Simulation summary

Compound	Symmetry	Method	Result
orthorhombic HAlO$_{2}$	Pmn2$_{1}$	WC	volume of the unit cell (8 atoms) 55.84 Å³; volume per atom 6.980 Å³
monoclinic Rb$_{2}$MnSb$_{4}$O$_{12}$	C2/m	r²SCAN	volume of the unit cell (Z = 2) 651.7 Å³; volume per atom 17.15 Å³
rhombohedral ScIn$_{2}$GaO$_{6}$	R3	r²SCAN	volume of the unit cell (hexagonal axes) 348.1 Å³; number of formula units Z 3
BP	Fmm2	rev-vdW-DF2	volume of the unit cell (8 atoms) 132.0 Å³